Calculations on Sr3NAt3 [C2/m] with r2SCAN+rVV10 yield an average volume of strontium atoms by Bader partitioning of 21.9 Å3, an average volume of nitrogen atoms by Bader partitioning of 24.4 Å3 and an average volume of astatine atoms by Bader partitioning of 57.6 Å3.

Calculations on orthorhombic perovskite RbNbO3 with r2SCAN yield an average volume of rubidium atoms by Bader partitioning of 19.6 Å3, an average volume of niobium atoms by Bader partitioning of 9.6 Å3 and an average volume of oxygen atoms by Bader partitioning of 13.3 Å3.

Calculations on CsGaAsH [P3m1] with r2SCAN+rVV10 yield an average volume of cesium atoms by Bader partitioning of 35.5 Å3, an average volume of gallium atoms by Bader partitioning of 17.4 Å3, an average volume of arsenic atoms by Bader partitioning of 33.9 Å3 and an average volume of hydrogen atoms by Bader partitioning of 9.4 Å3.

Calculations on CrRhAsO6 [P-31c] with r2SCAN+U yield an average volume of chromium atoms by Bader partitioning of 7.1 Å3, an average volume of rhodium atoms by Bader partitioning of 11.4 Å3, an average volume of arsenic atoms by Bader partitioning of 5.8 Å3 and an average volume of oxygen atoms by Bader partitioning of 10.4 Å3.

Calculations on Cs2LiRhI6 [P-3m1] with r2SCAN+rVV10 yield an average volume of cesium atoms by Bader partitioning of 40.0 Å3, an average volume of lithium atoms by Bader partitioning of 3.9 Å3, an average volume of rhodium atoms by Bader partitioning of 16.4 Å3 and an average volume of iodine atoms by Bader partitioning of 46.0 Å3.

With r2SCAN, we obtain for LaInAl3 [Imma] an average volume of lanthanum atoms by Bader partitioning of 23.7 Å3, an average volume of indium atoms by Bader partitioning of 27.5 Å3 and an average volume of aluminum atoms by Bader partitioning of 20.0 Å3.

Calculations on Fr3Ca2H7 [I4/mmm] with r2SCAN yield an average volume of francium atoms by Bader partitioning of 43.0 Å3, an average volume of calcium atoms by Bader partitioning of 14.7 Å3 and an average volume of hydrogen atoms by Bader partitioning of 15.9 Å3.

With r2SCAN+U, we obtain for Ba2CuIrO6 [I4/mmm] an average volume of barium atoms by Bader partitioning of 21.1 Å3, an average volume of copper atoms by Bader partitioning of 8.9 Å3, an average volume of iridium atoms by Bader partitioning of 10.3 Å3 and an average volume of oxygen atoms by Bader partitioning of 11.9 Å3.

Calculations on ScCo4Ge2 [P42/mnm] with r2SCAN yield an average volume of scandium atoms by Bader partitioning of 10.8 Å3, an average volume of cobalt atoms by Bader partitioning of 12.2 Å3 and an average volume of germanium atoms by Bader partitioning of 16.9 Å3.

Calculations on Cu3RhF9 [Cc] with r2SCAN+U yield an average volume of copper atoms by Bader partitioning of 10.5 Å3, an average volume of rhodium atoms by Bader partitioning of 12.0 Å3 and an average volume of fluorine atoms by Bader partitioning of 13.3 Å3.

With r2SCAN+rVV10, we obtain for V2WSe6 [C2/m] an average volume of vanadium atoms by Bader partitioning of 9.6 Å3, an average volume of tungsten atoms by Bader partitioning of 14.3 Å3 and an average volume of selenium atoms by Bader partitioning of 25.6 Å3.

With r2SCAN, we obtain for MnPd14Au [P4/mmm] an average volume of manganese atoms by Bader partitioning of 10.9 Å3, an average volume of palladium atoms by Bader partitioning of 15.3 Å3 and an average volume of gold atoms by Bader partitioning of 16.8 Å3.

Calculations on Ba3Rh2In2 [Pbcm] with r2SCAN yield an average volume of barium atoms by Bader partitioning of 29.8 Å3, an average volume of rhodium atoms by Bader partitioning of 28.8 Å3 and an average volume of indium atoms by Bader partitioning of 32.9 Å3.

Calculations on Ag3Co(NH3)2(CN)6 [C2/c] with r2SCAN+rVV10 yield an average volume of silver atoms by Bader partitioning of 23.1 Å3, an average volume of cobalt atoms by Bader partitioning of 7.7 Å3, an average volume of carbon atoms by Bader partitioning of 10.5 Å3, an average volume of nitrogen atoms by Bader partitioning of 19.3 Å3 and an average volume of hydrogen atoms by Bader partitioning of 3.9 Å3.

Calculations on SrLa3Sb3 [P213] with r2SCAN+rVV10 yield an average volume of strontium atoms by Bader partitioning of 20.4 Å3, an average volume of lanthanum atoms by Bader partitioning of 26.2 Å3 and an average volume of antimony atoms by Bader partitioning of 44.4 Å3.

Calculations on Mn4CoNi3Ge4 [Pm] with r2SCAN yield an average volume of manganese atoms by Bader partitioning of 11.5 Å3, an average volume of cobalt atoms by Bader partitioning of 12.5 Å3, an average volume of nickel atoms by Bader partitioning of 12.6 Å3 and an average volume of germanium atoms by Bader partitioning of 15.8 Å3.